Calculated properties

At the r2SCAN+SOC level, NaMnCrCl6 (P-31c) shows a spin magnetization μ₀M of 0.44 T.